Simulation summary

Crystal  Symmetry  Theory  Cell volume V (hexagonal axes) [Å³]  Number of formula units Z  Volume per atom [Å³]
rhombohedral LiAlSe2 (lithium aluminum selenide)  R-3m  GGA-PBEsol  221.1  3  18.42